Calculated properties

Task: estimate the r2SCAN meta-GGA result for CuAuS4 (P2/c) (at 600 K).
Answer: median mean free path of heat-carrying phonons 41 nm, median group velocity of heat-carrying phonons 2.2 km/s and τ_median of heat-conducting phonons 16 ps

Task: estimate the r2SCAN meta-GGA result for LuGaTeO6 (P312).
Answer: absolute value of the nuclear quadrupole coupling constant of gallium 8.14 MHz, highest pure quadrupole resonance frequency of gallium 4.07 MHz, main component Vzz of the EFG tensor at Te 2.27 ×10²¹ V/m², η of the EFG at Te 0.00, main component Vzz of the EFG tensor at O 9.92 ×10²¹ V/m² and η of the EFG at O 0.84